{"formula": "cubic SrB6", "sg": "Pm-3m, No. 221", "xc": "optB86b-vdW", "cell volume (7 atoms) [Å³]": 73.43}
{"formula": "trigonal WMo3S4Se4", "sg": "P3m1, No. 156", "xc": "PET-MAD-S 1.6+D3(BJ) (machine-learned potential)", "unit cell volume [Å³]": 230.2, "number of formula units Z": 1, "volume per atom [Å³]": 19.19}
{"formula": "tetragonal CuAg", "sg": "P4/mmm, No. 123", "xc": "r2SCAN meta-GGA", "unit-cell volume [Å³]": 28.80, "number of atoms in the cell": 2}
{"formula": "trigonal AcGeIrO6", "sg": "P-31c, No. 163", "xc": "r2SCAN meta-GGA", "cell volume (18 atoms) [Å³]": 245.3, "volume per atom [Å³]": 13.63}